First-principles data

Q: What does DFT-r2SCAN give for PtP2O7 in No. 14?
A: The O a-axis RMS displacement at 298 K is 0.091 Å, the rms displacement of O along the b axis at 298 K is 0.086 Å and the u_rms,∥c(O, 298 K) is 0.092 Å.